{"formula": "C10H8Cl2HgN2S2", "sg": "C2/c, monoclinic", "xc": "r2SCAN+rVV10", "field gradient Vzz (N) [×10²¹ V/m²]": -6.85, "quadrupole coupling size (N) [MHz]": 3.38, "highest NQR line (N) [MHz]": 2.67, "field gradient Vzz (S) [×10²¹ V/m²]": -24.8, "field gradient's asymmetry (S)": 0.80}